Calculated properties

Task: estimate the DFT-r2SCAN result for SrCdAs2O7 [P-1].
Answer: net magnetic moment 0.00 μB/formula unit